Calculated properties

With DFT-PBEsol, we obtain for Zn3SSeTe in Imm2 a unit cell volume (12 atoms) of 276.4 Å³. Calculations on WMoS$_4$ in P-6m2 with DFT (LDA) yield a unit cell volume of 101.9 Å³ and a number of atoms in the cell of 6. Calculations on GaPd$_2$Mg in P6$_3$/mmc with DFT-HSE06 yield a unit cell volume (Z = 2) of 133.6 Å³ and a volume per atom of 16.70 Å³. Calculations on Au$_4$BaK in P6/mmm with DFT-r2SCAN yield a unit cell volume (Z = 1) of 168.8 Å³ and a volume per atom of 28.13 Å³. With DFT-PBEsol, we obtain for YCuSnS3 in Ama2 a unit cell volume (Z = 4) of 496.5 Å³. With HSE06+D3, we obtain for LuMgAl3Te3S4 in P-3m1 a unit cell volume of 602.4 Å³ and a number of atoms in the cell of 24. With DFT-r2SCAN, we obtain for Co$_2$Cd$_2$RbKCl$_{12}$ in C2 a unit cell volume of 999.4 Å³ and a number of atoms in the cell of 36. Calculations on BST 50/50 (BaSrTi$_2$O$_6$) in I4mm with DFT-r2SCAN yield a unit cell volume of 249.2 Å³, a number of atoms in the cell of 20 and a volume per atom of 12.46 Å³. With PET-OMat-S (machine-learned potential), we obtain for Co$_2$Gd in F-43m a unit cell volume (24 atoms) of 368.2 Å³. Calculations on MgCdBr$_2$I$_2$ in Pmm2 with PBE+D3(BJ)+SOC yield a unit cell volume of 213.3 Å³ and a number of atoms in the cell of 6. Calculations on Cd$_5$S$_4$Te in R-3m with PET-MAD-S 1.6 (machine-learned potential) yield a unit cell volume (hexagonal axes) of 647.8 Å³ and a number of formula units Z of 3. Calculations on NaCl-type aluminium arsenide with DFT-r2SCAN yield a unit cell volume of 145.4 Å³ and a number of atoms in the cell of 8. Calculations on NbHfCN in R3m with DFT-r2SCAN yield a unit cell volume (hexagonal axes) of 137.7 Å³ and a number of atoms in the cell of 12. With r2SCAN+rVV10, we obtain for GaEu$_2$Ca in P4/mmm a unit cell volume of 134.4 Å³, a number of formula units Z of 1 and a volume per atom of 33.59 Å³. Calculations on wurtzite zinc telluride in P6$_3$mc with PET-OMAD-S (machine-learned potential) yield a unit cell volume of 112.1 Å³ and a number of formula units Z of 2. Calculations on NbZn2 in Fd-3m with MACE-MPA-0 (machine-learned potential) yield a unit cell volume of 364.2 Å³, a number of formula units Z of 8 and a volume per atom of 15.18 Å³.